When In4AsP3 (Amm2) is calculated with r²SCANh, the net magnetic moment is 0.0 μB per atom.